First-principles data

r²SCAN run on rhombohedral Ga3O3(PO4) (R3m) (remark: signs depend on the cell's orientation) finished: electronic contribution to the electro-optic coefficient r13 = 0.10 pm/V, electronic contribution to the electro-optic coefficient r51 = 0.10 pm/V, electronic contribution to the electro-optic coefficient r22 = 0.05 pm/V, electronic contribution to the electro-optic coefficient r33 = -0.11 pm/V